Simulation summary

BaAg$_2$Si in R3m by r2SCAN meta-GGA => unit cell volume (hexagonal axes) 310.9 Å³, number of atoms in the cell 12
Cu in I4/mmm by EAM (force field) (remark: doubtful: it relaxed to a cell whose proportions differ from the given one's by over 8%) => unit cell volume 24.83 Å³, number of atoms in the cell 2
GaAlNP in P3m1 by DFT (PBEsol) => unit cell volume 60.11 Å³, number of formula units Z 1, volume per atom 15.03 Å³
In$_5$NAs$_4$ in I4/mmm by PET-OMat-S (machine-learned potential) => unit cell volume 440.8 Å³, number of formula units Z 2
SrMg$_{10}$Ag$_2$ in Fmmm by r2SCAN meta-GGA => unit cell volume 1206 Å³, number of formula units Z 4
Lu2BiSbO8 in C2 by SevenNet-l3i5 (machine-learned potential) => unit cell volume 302.4 Å³, number of atoms in the cell 24
KTiAs in P4/nmm by r2SCAN meta-GGA => unit cell volume 197.1 Å³, number of formula units Z 2
TlSbP$_2$Se$_6$ in P2$_1$ by r2SCAN+rVV10 => unit cell volume 540.6 Å³, number of formula units Z 2
NbZr2SnO8 in Amm2 by MACE-MPA-0 (machine-learned potential) => unit cell volume (24 atoms) 283.5 Å³
Y3O4Cl in Cmcm by r2SCAN meta-GGA => unit cell volume (Z = 4) 542.7 Å³
ScAl$_5$N$_6$ in C2/m by DFT (PBEsol) => unit cell volume (24 atoms) 211.8 Å³
Zn$_4$Se$_3$Te in Cm by Stillinger-Weber (force field) => unit cell volume 389.2 Å³, number of formula units Z 2, volume per atom 24.32 Å³